DFT results

When BeClF (No. 19) is calculated with r²SCAN, the total magnetic moment per formula unit is 0.00 μB. We ran PW91 on GdCuAl3 (I4mm) (remark: other calculations of this phase find no net moment) and found that its total magnetic moment per formula unit is 7.02 μB. We ran GGA-PBEsol on PrRhSi (P4/nmm) (remark: other calculations of this phase find no net moment) and found that its total magnetic moment per formula unit is 2.30 μB. When InAl2N3 (No. 186) is calculated with r²SCAN+rVV10, the total magnetic moment per formula unit is 0.00 μB. We ran r²SCAN on NiMn2S4 (No. 227) and found that its total magnetic moment per formula unit is 6.00 μB. When terbium orthoniobate (TbNbO4) (No. 15) is calculated with r²SCAN+rVV10 (remark: 4f moments left out), the total magnetic moment per formula unit is 0.00 μB. We ran MGGAC on ScCo2TaO6 (R3) and found that its total magnetic moment per formula unit is 0.17 μB. When Sc3Se2S2 (C2/m) is calculated with r²SCAN+rVV10, the total magnetic moment per formula unit is 0.00 μB. We ran r²SCAN on BaZnTi2N4 (No. 152) and found that its total magnetic moment per formula unit is 0.00 μB. We ran r²SCAN+U on FeB4O7 (Cmcm) and found that its total magnetic moment per formula unit is 0.00 μB. We ran GGA-PBEsol on NaLiCr2F8 (Immm) (remark: another spin order may be lower) and found that its total magnetic moment per formula unit is 6.0 μB. We ran r²SCAN on rhodium monoboride (RhB) (No. 63) and found that its total magnetic moment per formula unit is 0.00 μB. When Mn3Pd2Ni (No. 74) is calculated with r²SCAN (remark: another spin order may be lower), the total magnetic moment per formula unit is 13.90 μB. When Co3Mn2Ru2Ni (P-4m2) is calculated with v2-sregTM (remark: another spin order may be lower), the total magnetic moment per formula unit is 5.03 μB. We ran HSE on Zn3Al2SeS5 (No. 1) and found that its total magnetic moment per formula unit is 0.00 μB. We ran r²SCAN on Zr4Ir2N (No. 227) and found that its total magnetic moment per formula unit is 0.00 μB. When Co7Sn (No. 225) is calculated with LAK (remark: another spin order may be lower), the total magnetic moment per formula unit is 12.04 μB. We ran r²SCAN+D4 on SbSe2 (No. 12) and found that its total magnetic moment per formula unit is 0.00 μB. We ran r²SCAN on Fe6C (No. 162) and found that its total magnetic moment per formula unit is 15.44 μB. When KSr7Ir4Ta4O24 (P-4) is calculated with r²SCAN (remark: the magnetic order is undecided), the total magnetic moment per formula unit is 0.94 μB. When Y3In5O12 (Ia-3d) is calculated with r²SCANh, the total magnetic moment per formula unit is 0.00 μB. When MnFeIrSn (No. 47) is calculated with DFT-LDA (remark: another spin order may be lower), the total magnetic moment per formula unit is 4.22 μB. We ran GGA-PBEsol on Ni2Sn (No. 194) and found that its total magnetic moment per formula unit is 0.00 μB. When La3PrSn4O14 (No. 166) is calculated with r²SCAN (remark: 4f moments left out), the total magnetic moment per formula unit is 0.00 μB. We ran r²SCAN on UMn2 (Fd-3m) (remark: doubtful) and found that its total magnetic moment per formula unit is 2.89 μB. When RbTlF4 (No. 57) is calculated with r²SCAN, the total magnetic moment per formula unit is 0.00 μB. When Li2MnFeO4 (No. 3) is calculated with GGA-PBEsol, the total magnetic moment per formula unit is 0.00 μB. We ran r²SCAN on Ni2Th7O12 (No. 164) and found that its total magnetic moment per formula unit is 0.00 μB. We ran GGA-PBE on Mn2Fe2Co10NiPd (I4/mmm) (remark: another spin order may be lower) and found that its total magnetic moment per formula unit is 22.98 μB. We ran r²SCAN on Ba8AgTa7O16N8 (No. 99) and found that its total magnetic moment per formula unit is 4.0 μB. We ran DFT-LDA on Pt5FeZn4 (No. 123) (remark: another spin order may be lower) and found that its total magnetic moment per formula unit is 3.49 μB. We ran WC on Ti2PtAl3 (No. 194) (remark: another spin order may be lower) and found that its total magnetic moment per formula unit is 1.00 μB.